BeSrGeO4 in I-4 by r²SCAN → mean Bader basin volume (Sr) 17.4 Å³, mean Bader basin volume (Be) 1.4 Å³, mean Bader basin volume (Ge) 7.8 Å³, mean Bader basin volume (O) 16.4 Å³
delafossite InCuO2 in R-3m, C_{O} defect, in the growth regime where the defect forms most readily by r2SCAN with HSE06 band edges → formation energy with Fermi level at valence band top (charge -2) 9.73 eV